According to HSEsol, cubic potassium hexabromostannate [Fm-3m, no. 225] has a net magnetic moment per f.u. of 0.00 μB.
According to r2SCAN, LaIr5 [P6/mmm] has a net magnetic moment per f.u. of 0.00 μB.
At the r2SCAN level, orthorhombic Ta2MoTc2 [Cmmm, no. 65] shows a net magnetic moment per f.u. of 0.00 μB.
At the r2SCAN level, rhombohedral FeBe3 [R-3m, no. 166] shows a net magnetic moment per f.u. of 1.79 μB.
According to r2SCAN, Eu2YbAs2 [R-3] has a net magnetic moment per f.u. of 14.0 μB.
According to r2SCAN, hexagonal LaAc2Al3 [P63/mmc, no. 194] has a net magnetic moment per f.u. of 0.00 μB.
At the HSE06 level, tetragonal BeB2O4 [I-42d, no. 122] shows a net magnetic moment per f.u. of 0.00 μB.
According to HSEsol, hexagonal KCdP [P63/mmc, no. 194] has a net magnetic moment per f.u. of 0.00 μB.
At the HSE06 level, orthoferrite SmFeO3 (remark: in its own antiferromagnetic order; 4f moments left out) shows a net magnetic moment per f.u. of 0.00 μB.
According to r2SCAN, PdGe12Si16P3 [P1] has a net magnetic moment per f.u. of 0.80 μB.
At the r2SCAN+rVV10 level, monoclinic NbI2Br2 [Cm, no. 8] shows a net magnetic moment per f.u. of 0.00 μB.
According to r2SCAN, ScTi2Ta [P4/mmm] has a net magnetic moment per f.u. of 1.05 μB.
According to r2SCAN+U+rVV10, triclinic Mn2TiSi4O12 [P-1, no. 2] has a net magnetic moment per f.u. of 0.00 μB.
At the r2SCAN level, tetragonal YTOS [I4/mmm, no. 139] shows a net magnetic moment per f.u. of 0.00 μB.
At the r2SCAN level, cubic CsSrRhH6 [F-43m, no. 216] shows a net magnetic moment per f.u. of 0.00 μB.
According to r2SCAN, tetragonal Co2NbO6 [P42/mnm, no. 136] has a net magnetic moment per f.u. of 1.00 μB.
At the PBEsol+SOC level, trigonal Li3ErBi2 [P-3m1, no. 164] (remark: another spin order may be lower) shows a net magnetic moment per f.u. of 2.40 μB.
At the LAK level, Heusler MnCo2Sb [Fm-3m, no. 225] shows a net magnetic moment per f.u. of 6.0 μB.
According to r2SCAN, tetragonal Fe7Rh [P4/mmm, no. 123] has a net magnetic moment per f.u. of 20.04 μB.
According to PBEsol, tetragonal Hf2Ir2CoNiAl2 [P-4m2, no. 115] (remark: other calculations of this phase find no net moment) has a net magnetic moment per f.u. of 1.09 μB.
At the r2SCAN level, tetragonal K5CoSeO2 [P4/mmm, no. 123] (remark: other calculations of this phase find no net moment) shows a net magnetic moment per f.u. of 2.00 μB.
At the r2SCAN level, trigonal BaMoPO6 [P312, no. 149] (remark: not the ground state) shows a net magnetic moment per f.u. of 1.00 μB.
According to r2SCAN, Nb3P2 [Pnma] has a net magnetic moment per f.u. of 0.00 μB.
According to BEEF-vdW, tetragonal Zr4Ir4FeCoNi2Al4 [I-42m, no. 121] (remark: another spin order may be lower) has a net magnetic moment per f.u. of 1.61 μB.